Crystal	Symmetry	Theory	Remark	Result
Hf3VO8	#12	GGA-PBEsol	-	volume of the conventional unit cell (Z = 2) 281.2 Å³
NiAu2Sn6	#164	r²SCAN	-	volume of the conventional unit cell 211.7 Å³; number of atoms in the cell 9; volume per atom 23.52 Å³
V3Al	#223	HSE12	doubtful	volume of the conventional unit cell 107.4 Å³; number of atoms in the cell 8; volume per atom 13.42 Å³
Sc2Ru3Al	#65	r2SCAN+SOC	-	volume of the conventional unit cell 183.2 Å³; number of atoms in the cell 12